## TlCO3 (Cmcm)
PBEsol results
net magnetisation per formula unit: 0.00 μ_B

## BaAcScHfO6 (P-1)
r2SCAN results
net magnetisation per formula unit: 0.00 μ_B

## Ni$_4$Ho$_3$CaB$_{16}$ (P4/nmm)
r2SCAN results
remark: 4f moments left out
net magnetisation per formula unit: 0.00 μ_B

## Ga$_3$Ca (Pm$\bar{3}$m)
PBEsol results
net magnetisation per formula unit: 0.00 μ_B

## TiSc$_3$N$_4$ (Cmmm)
r2SCAN results
net magnetisation per formula unit: 0.00 μ_B

## SnNaI$_3$ (Cmc2$_1$)
HSE06+D3 results
net magnetisation per formula unit: 0.00 μ_B

## Co$_2$CrTe$_4$ (C2/m)
HSE06 results
net magnetisation per formula unit: 4.34 μ_B

## Be2SeS (I-42d)
HSE06 results
net magnetisation per formula unit: 0.00 μ_B

## ZrHfMgLi$_2$N$_4$ (P2$_1$/m)
r2SCAN results
net magnetisation per formula unit: 0.00 μ_B

## Ba$_3$AsP$_2$ (P$\bar{6}$2m)
r2SCAN+rVV10 results
net magnetisation per formula unit: 0.00 μ_B

## GeMoO$_2$ (R$\bar{3}$m)
vdW-DF-cx results
net magnetisation per formula unit: 0.00 μ_B

## SrLaPrCo2ThO8 (P4mm)
r2SCAN+U results
remark: 4f moments left out
net magnetisation per formula unit: 0.00 μ_B

## Pd$_2$Fe (Cmmm)
r2SCAN results
net magnetisation per formula unit: 3.91 μ_B

## CrO3 (P3121)
r2SCAN+rVV10 results
net magnetisation per formula unit: 0.00 μ_B

## B2 IrSc
optB88-vdW results
net magnetisation per formula unit: 0.00 μ_B

## Zr$_3$Y$_4$O$_{12}$ (P$\bar{1}$)
r2SCAN+rVV10 results
net magnetisation per formula unit: 0.00 μ_B

## PdGeAs$_2$ (Pna2$_1$)
r2SCAN+rVV10 results
net magnetisation per formula unit: 0.00 μ_B

## copper ditelluride (C2/m)
r2SCAN+rVV10 results
net magnetisation per formula unit: 0.00 μ_B

## GaMn (P2$_1$3)
HSE06 results
remark: another spin order may be lower
net magnetisation per formula unit: 3.99 μ_B

## RbHg2O2 (P-1)
r2SCAN results
net magnetisation per formula unit: 0.00 μ_B

## Zn$_3$TeS$_2$ (Cc)
r2SCANh results
net magnetisation per formula unit: 0.00 μ_B

## CaMnB$_2$O$_6$ (R$\bar{3}$)
HSE06 results
remark: the magnetic order is undecided
net magnetisation per formula unit: 0.00 μ_B

## NaH$_2$As$_3$O$_9$ (P$\bar{1}$)
r2SCAN+rVV10 results
net magnetisation per formula unit: 0.00 μ_B

## Ho-211 (BaHo2CuO5)
r2SCAN+D3 results
remark: in its own antiferromagnetic order; 4f moments left out
net magnetisation per formula unit: 0.00 μ_B

## BiMnCs (P4/nmm)
r2SCAN results
net magnetisation per formula unit: 0.00 μ_B

## calcium nitride bromide (R$\bar{3}$m)
r2SCAN results
net magnetisation per formula unit: 0.00 μ_B

## AlTl$_2$Se$_2$Br (I$\bar{4}$m2)
HSE06+D3 results
net magnetisation per formula unit: 0.00 μ_B

## CsSr2Pb3F11 (Cm)
r2SCAN results
net magnetisation per formula unit: 0.00 μ_B

## Zn(C$_2$H$_7$ON$_4$)(PO$_4$) (P2$_1$/c)
r2SCAN+rVV10 results
net magnetisation per formula unit: 0.00 μ_B

## Co$_2$Ir$_3$ (Cmmm)
PBEsol results
remark: another spin order may be lower
net magnetisation per formula unit: 3.47 μ_B

## Hg$_6$LuEr$_2$ (P$\bar{3}$m1)
r2SCAN results
remark: 4f moments left out
net magnetisation per formula unit: 0.00 μ_B

## Co$_8$MoWTa$_2$ (P3m1)
r2SCAN+rVV10 results
remark: another spin order may be lower
net magnetisation per formula unit: 13.77 μ_B